MoCuNi2 (I4/mmm) | rev-vdW-DF2 | volume of the unit cell: 96.14 Å³ | number of atoms in the cell: 8
Ba₂Sb (barium antimonide) (#225) | DFT-r2SCAN | volume of the unit cell (Z = 4): 561.4 Å³
AcCl2F (C2/m) | optB86b-vdW | volume of the unit cell (16 atoms): 372.2 Å³ | volume per atom: 23.26 Å³
KRbCdSnCl₆ (#146) | PET-MAD-S 1.6 (machine-learned potential) | volume of the unit cell (hexagonal axes, Z = 3): 901.5 Å³
intermetallic MgYPdAu (#216) | DFT-PBEsol | volume of the unit cell: 307.4 Å³ | number of atoms in the cell: 16 | volume per atom: 19.22 Å³
InPbSi (indium lead silicide) (#194) | DFT-r2SCAN | volume of the unit cell: 148.2 Å³ | number of formula units Z: 2 | volume per atom: 24.70 Å³
MnF₃ (manganese fluoride) (#221) | DFT-PBEsol | volume of the unit cell (Z = 1): 55.77 Å³
LiCrVF₆ (lithium chromium vanadium fluoride) (#102) | r2SCAN+rVV10 | volume of the unit cell: 196.4 Å³ | number of atoms in the cell: 18 | volume per atom: 10.91 Å³
Ti6PtPd (Pm-3) | DFT-r2SCAN | volume of the unit cell: 127.4 Å³ | number of formula units Z: 1
In₆BP₂Sb₅ (#160) | DFT-r2SCAN | volume of the unit cell (hexagonal axes, 42 atoms): 1283 Å³
Au2NiIn (I4/mmm) | DFT-PBEsol | volume of the unit cell (8 atoms): 128.7 Å³
La₄AsPBr₄ (#12) | HSE06+D3(BJ) | volume of the unit cell: 606.8 Å³ | number of formula units Z: 2 | volume per atom: 30.34 Å³
BiBr (bismuth bromide) (#12) | r2SCAN+rVV10 | volume of the unit cell: 555.4 Å³ | number of atoms in the cell: 16
intermetallic Nd₂Ru₃Pd (#166) | DFT-r2SCAN | volume of the unit cell (hexagonal axes, 18 atoms): 336.8 Å³
LiPdCuGe (lithium palladium copper germanide) (#216) | DFT-r2SCAN | volume of the unit cell (16 atoms): 210.2 Å³
BiInSe2 (R-3m) | DFT-r2SCAN | volume of the unit cell (hexagonal axes): 344.8 Å³ | number of formula units Z: 3
MgAuF₃ (magnesium gold fluoride) (#221) | DFT-r2SCAN | volume of the unit cell: 60.41 Å³ | number of formula units Z: 1
Ba₂CuAs₂ (barium copper arsenide) (#36) | DFT-PBEsol | volume of the unit cell: 607.8 Å³ | number of formula units Z: 4 | volume per atom: 30.39 Å³
Lu₂H₂ClI₃ (#156) | HSE06+D3 | volume of the unit cell: 195.0 Å³ | number of formula units Z: 1 | volume per atom: 24.38 Å³
In₅AlSb₆ (indium aluminum antimonide) (#25) | PET-OMAD-S (machine-learned potential) | volume of the unit cell: 403.3 Å³ | number of formula units Z: 1
NaCrNbS₄ (sodium chromium niobium sulfide) (#10) | DFT-PBE | volume of the unit cell (Z = 1): 144.1 Å³
intermetallic SrAg₂Al₂ (#129) | HISS | volume of the unit cell: 223.3 Å³ | number of atoms in the cell: 10
Na₂HoMoO₄(PO₄) (#73) | DFT-r2SCAN | volume of the unit cell (Z = 8): 1478 Å³
MoW₂O₉ (molybdenum tungsten oxide) (#65) | DFT-r2SCAN | volume of the unit cell (24 atoms): 357.9 Å³ | volume per atom: 14.91 Å³
intermetallic Ni₅PdSn₂ (#139) | DFT-r2SCAN | volume of the unit cell (Z = 2): 211.7 Å³ | volume per atom: 13.23 Å³
intermetallic ZrNb₅ (#65) | DFT-PBEsol | volume of the unit cell (12 atoms): 217.8 Å³ | volume per atom: 18.15 Å³
Hf2Se2TeS (Pm) | r2SCAN+D3(BJ)-ATM | volume of the unit cell: 160.3 Å³ | number of formula units Z: 1 | volume per atom: 26.71 Å³
Ag2TeO3 (C2/m) | DFT-PBEsol | volume of the unit cell: 440.1 Å³ | number of atoms in the cell: 24
Sr₃BSbN₂ (#221) | r2SCAN+rVV10 | volume of the unit cell: 474.4 Å³ | number of atoms in the cell: 21
LiBa₂₄Sb₆I₂₉ (#1) | HSEsol | volume of the unit cell: 2959 Å³ | number of formula units Z: 1
intermetallic Nb₃CoRh₂ (#12) | DFT-r2SCAN | volume of the unit cell (24 atoms): 363.4 Å³
BaZnInSn (R3m) | rev-vdW-DF2 | volume of the unit cell (hexagonal axes, Z = 3): 374.4 Å³